Simulation summary

Calculations on Ga₂In₅ (P4/mbm) with r²SCAN yield a C_abs/V of a small sphere in water (400–700 nm) of 3.0 μm²/μm³ and a C_abs/V of a small sphere in water (700–1350 nm) of 0.79 μm²/μm³.
Calculations on AuCu₂Pt (Pmmm) with r²SCAN yield a C_abs/V of a small sphere in water (400–700 nm) of 19 μm²/μm³ and a C_abs/V of a small sphere in water (700–1350 nm) of 4.8 μm²/μm³.
Calculations on Sr₇Ge₃N₂ (Cmmm) with r²SCAN yield a C_abs/V of a small sphere in water (400–700 nm) of 14 μm²/μm³ and a C_abs/V of a small sphere in water (700–1350 nm) of 3.6 μm²/μm³.
Calculations on Ir₄TiMg₃ (P4/mmm) with r²SCAN yield a C_abs/V of a small sphere in water (400–700 nm) of 13 μm²/μm³ and a C_abs/V of a small sphere in water (700–1350 nm) of 7.6 μm²/μm³.
Calculations on Pt₄Pd₄V (I4/mmm) with r²SCAN yield a C_abs/V of a small sphere in water (400–700 nm) of 9.5 μm²/μm³ and a C_abs/V of a small sphere in water (700–1350 nm) of 2.0 μm²/μm³.
With r²SCAN, we obtain for Sn₃Pt₄Sr₂Sb (P-4m2) a C_abs/V of a small sphere in water (400–700 nm) of 30 μm²/μm³ and a C_abs/V of a small sphere in water (700–1350 nm) of 5.0 μm²/μm³.
Calculations on Ca2Ni4GeP3 (P-4m2) with r²SCAN yield a C_abs/V of a small sphere in water (400–700 nm) of 27 μm²/μm³ and a C_abs/V of a small sphere in water (700–1350 nm) of 7.4 μm²/μm³.
Calculations on MgZr2Pd3 (P-3m1) with r²SCAN yield a C_abs/V of a small sphere in water (400–700 nm) of 24 μm²/μm³ and a C_abs/V of a small sphere in water (700–1350 nm) of 6.8 μm²/μm³.
With r²SCAN, we obtain for PdAu2Sn6 (C2/m) a C_abs/V of a small sphere in water (400–700 nm) of 12 μm²/μm³ and a C_abs/V of a small sphere in water (700–1350 nm) of 3.5 μm²/μm³.
Calculations on ZnRh₅Ni₂Y₂ (P4/mbm) with r²SCAN yield a C_abs/V of a small sphere in water (400–700 nm) of 17 μm²/μm³ and a C_abs/V of a small sphere in water (700–1350 nm) of 3.4 μm²/μm³.
With r²SCAN, we obtain for NbPd2 (I4/mmm) a C_abs/V of a small sphere in water (400–700 nm) of 6.7 μm²/μm³ and a C_abs/V of a small sphere in water (700–1350 nm) of 4.2 μm²/μm³.
With r²SCAN, we obtain for Ru₆VSc₅ (Cmmm) a C_abs/V of a small sphere in water (400–700 nm) of 12 μm²/μm³ and a C_abs/V of a small sphere in water (700–1350 nm) of 6.6 μm²/μm³.
Calculations on Rh2FeAl (P4/mmm) with r²SCAN yield a C_abs/V of a small sphere in water (400–700 nm) of 10 μm²/μm³ and a C_abs/V of a small sphere in water (700–1350 nm) of 5.3 μm²/μm³.
Calculations on Zn₃Au₄MgSr₂ (P-4m2) with r²SCAN yield a C_abs/V of a small sphere in water (400–700 nm) of 23 μm²/μm³ and a C_abs/V of a small sphere in water (700–1350 nm) of 3.3 μm²/μm³.
With r2SCAN+rVV10, we obtain for Bi₂Ba₃F (Cmcm) a C_abs/V of a small sphere in water (400–700 nm) of 11 μm²/μm³ and a C_abs/V of a small sphere in water (700–1350 nm) of 7.6 μm²/μm³.
Calculations on IrRh₂Ti (P4/mmm) with r²SCAN yield a C_abs/V of a small sphere in water (400–700 nm) of 6.0 μm²/μm³ and a C_abs/V of a small sphere in water (700–1350 nm) of 3.3 μm²/μm³.
With r²SCAN, we obtain for RhRuMgCe (Pmmm) a C_abs/V of a small sphere in water (400–700 nm) of 11 μm²/μm³ and a C_abs/V of a small sphere in water (700–1350 nm) of 4.7 μm²/μm³.
Calculations on Zn₂Ir₃Hf₂ (C2/m) with r²SCAN yield a C_abs/V of a small sphere in water (400–700 nm) of 12 μm²/μm³ and a C_abs/V of a small sphere in water (700–1350 nm) of 5.1 μm²/μm³.
Calculations on PdPt6In (P4/mmm) with r²SCAN yield a C_abs/V of a small sphere in water (400–700 nm) of 15 μm²/μm³ and a C_abs/V of a small sphere in water (700–1350 nm) of 3.1 μm²/μm³.
Calculations on MnFe₂Si (P4/mmm) with r²SCAN yield a C_abs/V of a small sphere in water (400–700 nm) of 14 μm²/μm³ and a C_abs/V of a small sphere in water (700–1350 nm) of 3.3 μm²/μm³.
With r²SCAN, we obtain for Bi₂PdMg₈ (C2/m) a C_abs/V of a small sphere in water (400–700 nm) of 15 μm²/μm³ and a C_abs/V of a small sphere in water (700–1350 nm) of 5.5 μm²/μm³.
Calculations on Sn₄AgCu₃Sr₂ (P-4m2) with r²SCAN yield a C_abs/V of a small sphere in water (400–700 nm) of 25 μm²/μm³ and a C_abs/V of a small sphere in water (700–1350 nm) of 5.5 μm²/μm³.
Calculations on MgIr2Cu (C2/m) with r²SCAN yield a C_abs/V of a small sphere in water (400–700 nm) of 13 μm²/μm³ and a C_abs/V of a small sphere in water (700–1350 nm) of 4.4 μm²/μm³.
With r²SCAN, we obtain for MnNbLaGe₂ (I-4m2) a C_abs/V of a small sphere in water (400–700 nm) of 14 μm²/μm³ and a C_abs/V of a small sphere in water (700–1350 nm) of 5.2 μm²/μm³.
Calculations on Sr8Fe8O23 (I4/mmm) with r2SCAN+U yield a C_abs/V of a small sphere in water (400–700 nm) of 14 μm²/μm³ and a C_abs/V of a small sphere in water (700–1350 nm) of 9.0 μm²/μm³.
Calculations on BaRh3Cu2 (P6/mmm) with r²SCAN yield a C_abs/V of a small sphere in water (400–700 nm) of 18 μm²/μm³ and a C_abs/V of a small sphere in water (700–1350 nm) of 4.0 μm²/μm³.
Calculations on Al₃ZnSr (I4mm) with r²SCAN yield a C_abs/V of a small sphere in water (400–700 nm) of 10 μm²/μm³ and a C_abs/V of a small sphere in water (700–1350 nm) of 5.1 μm²/μm³.
Calculations on In₃IrSr (Imma) with r²SCAN yield a C_abs/V of a small sphere in water (400–700 nm) of 14 μm²/μm³ and a C_abs/V of a small sphere in water (700–1350 nm) of 4.8 μm²/μm³.
With r²SCAN, we obtain for InCu₂Pt₈ (C2/m) a C_abs/V of a small sphere in water (400–700 nm) of 13 μm²/μm³ and a C_abs/V of a small sphere in water (700–1350 nm) of 2.9 μm²/μm³.
With r²SCAN, we obtain for Zr6AlSn2 (P-62m) a C_abs/V of a small sphere in water (400–700 nm) of 15 μm²/μm³ and a C_abs/V of a small sphere in water (700–1350 nm) of 3.9 μm²/μm³.
Calculations on Au₆MgCa₃Ge₄ (Imm2) with r²SCAN yield a C_abs/V of a small sphere in water (400–700 nm) of 13 μm²/μm³ and a C_abs/V of a small sphere in water (700–1350 nm) of 5.4 μm²/μm³.
Calculations on Ga₂NiMg₈ (C2/m) with r²SCAN yield a C_abs/V of a small sphere in water (400–700 nm) of 9.2 μm²/μm³ and a C_abs/V of a small sphere in water (700–1350 nm) of 3.2 μm²/μm³.